compound & space group & case & method & remark & result \\
\hline
CaAuGa5 & P4/mmm & - & r²SCAN & - & ratio of absorption cross-section to particle volume for a small sphere suspended in water at wavelengths of 400 to 700 nm 13 μm²/μm³; ratio of absorption cross-section to particle volume for a small sphere suspended in water at wavelengths of 700 to 1350 nm 3.3 μm²/μm³ \\
SrPd2SiP & I4mm, #107 & - & r²SCAN & - & interband part of Im ε(ω) at a photon energy of 3 eV 9.5; interband part of Im ε(ω) at a photon energy of 5 eV 5.6 \\
NdGa3(BO3)4 & R32, #155 & - & r²SCAN & - & CBM effective mass 0.64 m₀ \\
PtCr2O8 & C2/m, #12 & n-type conduction & r2SCAN + spin-orbit coupling & The undoped crystal's own electrons and holes change the coefficient by 10 μV/K or more up to 10¹⁹ per cm³ at 900 K, and the second set's often at heavier doping and lower temperature too. Those values hang on the gap, and on giving electrons and holes the same relaxation time. r2SCAN usually makes a gap too narrow. HSE06 gives these bands a gap of 2.12 eV & thermopower S with 1e+18 carriers/cm³ at 900 K -361 uV/K; thermopower S with 1e+19 carriers/cm³ at 900 K -528 uV/K; thermopower S with 1e+20 carriers/cm³ at 900 K -351 uV/K; thermopower S with 1e+21 carriers/cm³ at 900 K -160 uV/K \\